[r2SCAN+rVV10] PuAgBr5 (No. 15): total spin moment = 4.00 μB per formula unit
[DFT (r2SCAN)] CaNa2O2 (No. 164): total spin moment = 0.00 μB per formula unit
[optB88-vdW] SnCoAg2S4 (No. 82): total spin moment = 0.00 μB per formula unit
[r2SCAN+rVV10] RhHg7Mg8Se8S8 (No. 160): total spin moment = 0.00 μB per formula unit
[r2SCANh] ZnAg15SiP15N32 (No. 82): total spin moment = 0.00 μB per formula unit
[DFT (PBEsol)] Li2CoN (Immm): total spin moment = 0.00 μB per formula unit
[DFT (r2SCAN)] Zn2PtZr (No. 225): total spin moment = 0.00 μB per formula unit
[vdW-DF-cx] SnMgCa2S4 (No. 123): total spin moment = 0.00 μB per formula unit
[r2SCAN+U] VMnMg2O4 (No. 51): total spin moment = 0.00 μB per formula unit
[DFT (r2SCAN)] VRe (Pm-3m): total spin moment = 0.00 μB per formula unit
[r2SCAN+rVV10] ZnAs2 (No. 14): total spin moment = 0.00 μB per formula unit
[r2SCAN+rVV10] TlBrF4 (No. 14): total spin moment = 0.00 μB per formula unit
[rev-vdW-DF2] Au3Mn (No. 194) (remark: not the ground state): total spin moment = 4.29 μB per formula unit
[r2SCAN+rVV10] LiSbSe2 (No. 58): total spin moment = 0.00 μB per formula unit
[DFT (PBE)] InZr3 (No. 221): total spin moment = 0.00 μB per formula unit
[DFT (r2SCAN)] CsSi8H (P2/m): total spin moment = 0.00 μB per formula unit
[r2SCAN+SOC] SnRuCo2 (No. 225): total spin moment = 5.04 μB per formula unit
[DFT (r2SCAN)] GaPrMg (No. 189) (remark: other calculations of this phase find no net moment): total spin moment = 2.20 μB per formula unit
[DFT (PBEsol)] MnO2 (No. 225) (remark: another spin order may be lower): total spin moment = 3.00 μB per formula unit
[r2SCAN+rVV10] BaTlF5 (No. 62): total spin moment = 0.00 μB per formula unit
[DFT (r2SCAN)] Pa2GeO6 (No. 2): total spin moment = 0.00 μB per formula unit
[DFT (PBE)] KMnP2S7 (C2) (remark: another spin order may be lower): total spin moment = 4.00 μB per formula unit
[hybrid DFT (HSE06)] NaZnSO4F (No. 15): total spin moment = 0.00 μB per formula unit
[DFT (PBE)] NiBaBN (No. 129): total spin moment = 0.00 μB per formula unit